According to rev-vdW-DF2, bismuth copper oxysulfide (BiCuOS) (P4/nmm, #129) has a net magnetic moment μ of 0.0 Bohr magnetons per atom.
According to r²SCAN, cobalt distannide (CoSn2) (C2/m, #12) has a stiffness coefficient c46 of -7.0 GPa.
At the LDA level, ordered SrZn0.5Cd1.5PbSi (C2, #5) (remark: doubtful: it includes the strain energy of another functional's geometry) shows a formation enthalpy of -0.2 eV per atom.
According to rev-vdW-DF2, ScTl2InCl6 (scandium thallium indium chloride) (R3, #146) (remark: doubtful: it includes the strain energy of another functional's geometry) has a formation enthalpy of -1.6 eV per atom.
At the r²SCAN level, PbZn3Se2Te2 (R3m, #160) (on the lattice of HgZn3Se2Te2) shows a nearest-neighbor distance averaged over all atoms of 2.556 angstrom and a Pb-site bond length averaged over the 4 nearest neighbours of 2.979 angstrom.
According to r2SCAN + SOC, Rb3Ca2MgCl9 (rubidium calcium magnesium chloride) (P-3m1, #164) has a valence-band ΔSO of 0.065 eV, a VB spin splitting of 0.00 meV, a valence-band linear Rashba/Dresselhaus spin-splitting coefficient of 0.00 eV Å, a conduction-band spin splitting of 0.00 meV and a spin-splitting coefficient α for conduction electrons of 0.00 eV Å.
According to r²SCAN, GeP4 (P21/c) has a density of states at the Fermi energy of 0.19 per eV per atom.
At the r²SCAN level, Sc7Pd2TeSe (Imm2) shows a density of states at the Fermi energy of 0.84 per eV per atom.
At the PBEsol level, BeTl2SiTe4 (Fmm2, #42) shows an atomic volume of 28 A^3/atom.
According to r2SCAN+U, MnAlGeO5 (Pnnm, #58) has an E(VB) − E(VB−1) in the spin channel of the valence-band maximum of 0.22 eV.
At the r²SCAN level, Sr2LaNi4Ga2 intermetallic (C2/m, #12) shows a Ga 4s electron count per atom (filled states) of 1.4, a normalized first moment of the occupied Ga 4s projected density of states about EF of -6.81 eV, a Ga 4p electron count per atom (filled states) of 2.7 and a normalized first moment of the occupied Ga 4p projected density of states about EF of -2.57 eV.
At the r²SCAN level, IrWO6 (P21/c) shows a net magnetic moment μ of 0.0 Bohr magnetons per atom.
At the HSE06 level, Sr5Ti2N6 (strontium titanium nitride) (C2/c, #15) shows a computed band gap Eg of 2.6 eV.
According to LDA, C8H7IO2Ru (P-1, #2) has a me* of 1.99 m0.
At the r²SCAN level, La6Ir3Sb (lanthanum iridium antimonide) (P21/m, #11) shows an atomic volume of 31 A^3/atom.
At the r2SCAN+rVV10 level, La6Ge3TeSe2 (C2/m, #12) shows an avg. Bader vol. (La) of 24.0 Å³, an avg. Bader vol. (Ge) of 37.0 Å³, an avg. Bader vol. (Te) of 41.6 Å³ and an avg. Bader vol. (Se) of 36.0 Å³.
According to r2SCAN+rVV10, amorphous Ta71Ti17Ge12 oxide (remark: a learned potential made the glass) has an optical dielectric constant of 4.10 and a relative permittivity εr (static) of 17.7.
At the r2SCAN+rVV10 level, the (001) face of BaLaCuSe3 (barium lanthanum copper selenide) (Pnma, #62) (outermost layer Ba, subsurface Se, from the bulk band edges) shows a surface ionization potential of 3.0 eV.
At the HSE06 level, V_Zn–V_Zn in IGZO (InGaZnO4) (P2/m, #10) (an ordered alloy) (remark: v_Zn–v_Zn(0) can rearrange into a lower defect; v_Zn–v_Zn can rearrange into a lower defect; shallow levels aren't counted) shows a q_max (most positive stable charge) of 0 e.
According to r²SCAN, amorphous Mg70Zn27Au3 (remark: a learned potential made the glass; this method failed its lab check) has a thermal conductivity κ at 600 K of 30.3 W/m·K.
At the r²SCAN level, Sc3Co7B2 (scandium cobalt boride) (R-3m, #166) shows a D_calc of 6.58 g/cm^3, a ΔE vs. competing phases of 30 meV atom⁻¹, a cohesive energy of 5.14 eV per atom and a D(EF) of 0.46 per eV per atom.
At the r²SCAN level, Y4Mg3Au intermetallic (P4/mmm, #123) (remark: metallic, and in good metals electrons carry most of the heat) shows a B/G ratio of 1.88, a longitudinal acoustic velocity of 4.24 km/s, a transverse sound velocity of 2.37 km/s, a mean sound velocity vm of 2.64 km/s, a Debye temperature of 264 K and a minimum phonon thermal conductivity of 0.56 W/m·K.
At the r²SCAN level, Sc5BSe4 (I4/m, #87) shows a shear modulus of elasticity of 57.9 GPa, a Young modulus of 141 GPa, a Poisson's ratio (μ) of 0.22, a D_calc of 4.70 g/cm^3, a K of 83.6 GPa and a universal anisotropy index (5G_V/GR + KV/KR − 6) of 0.22.
According to HSE06, Fe5CoRh2 intermetallic (I4/mmm, #139) (-0.75% biaxial strain in the (001) plane) has an atomic volume of 13 A^3/atom.